We ran r2SCAN on AgRhF5 (C2/c) and found that its effective DOS N_v (T = 300 K) is 1.6e+20 per cm³, its ΔE to next VB (same spin) is 0.14 eV and its absolute energy difference between the majority- and minority-spin VBMs is 0.28 eV.
We ran r2SCAN+U on V4O3F9 (P1) and found that its effective DOS N_v (T = 300 K) is 5.5e+20 per cm³, its ΔE to next VB (same spin) is 0.01 eV and its absolute energy difference between the majority- and minority-spin VBMs is 2.47 eV.
When NaFe2O3 (P2_1/m, monoclinic) is calculated with r2SCAN+U, the effective DOS N_v (T = 300 K) is 3e+20 per cm³, the ΔE to next VB (same spin) is 0.25 eV and the absolute energy difference between the majority- and minority-spin VBMs is 0.98 eV.
We ran r2SCAN+U on Pr3Mn2Sb3O14 (R-3m, rhombohedral) and found that its effective DOS N_v (T = 300 K) is 8.1e+20 per cm³, its ΔE to next VB (same spin) is 0.00 eV and its absolute energy difference between the majority- and minority-spin VBMs is 0.63 eV.
When Na5TiCl8 (Cmmm) is calculated with r2SCAN+U+rVV10, the effective DOS N_v (T = 300 K) is 4.2e+20 per cm³, the ΔE to next VB (same spin) is 1.56 eV and the absolute energy difference between the majority- and minority-spin VBMs is 1.61 eV.
We ran r2SCAN+rVV10 on Cs2KEuCl6 (Fm-3m) and found that its effective DOS N_v (T = 300 K) is 2.2e+20 per cm³, its ΔE to next VB (same spin) is 0.00 eV and its absolute energy difference between the majority- and minority-spin VBMs is 0.31 eV.
When NbW3(PO4)6 (P1, triclinic) is calculated with r2SCAN+U, the effective DOS N_v (T = 300 K) is 8.3e+20 per cm³, the ΔE to next VB (same spin) is 0.00 eV and the absolute energy difference between the majority- and minority-spin VBMs is 2.67 eV.
When C9H11MnN9O2 (C2/c) is calculated with r2SCAN+rVV10, the effective DOS N_v (T = 300 K) is 6.6e+20 per cm³, the ΔE to next VB (same spin) is 0.03 eV and the absolute energy difference between the majority- and minority-spin VBMs is 1.24 eV.
When RbMnICl6 (Cm, monoclinic) is calculated with r2SCAN+U+rVV10, the effective DOS N_v (T = 300 K) is 3.8e+20 per cm³, the ΔE to next VB (same spin) is 0.00 eV and the absolute energy difference between the majority- and minority-spin VBMs is 0.02 eV.
When V(NH3)3F3 (P21/c) is calculated with r2SCAN+U+rVV10, the effective DOS N_v (T = 300 K) is 5.8e+20 per cm³, the ΔE to next VB (same spin) is 0.00 eV and the absolute energy difference between the majority- and minority-spin VBMs is 2.57 eV.
We ran r2SCAN on Gd2InSbO7 (Imma) and found that its effective DOS N_v (T = 300 K) is 4.9e+19 per cm³, its ΔE to next VB (same spin) is 0.40 eV and its absolute energy difference between the majority- and minority-spin VBMs is 0.00 eV.
We ran r2SCAN+rVV10 on C20H40CuN6O6 (P-1, triclinic) and found that its effective DOS N_v (T = 300 K) is 8.1e+20 per cm³, its ΔE to next VB (same spin) is 0.74 eV and its absolute energy difference between the majority- and minority-spin VBMs is 0.43 eV.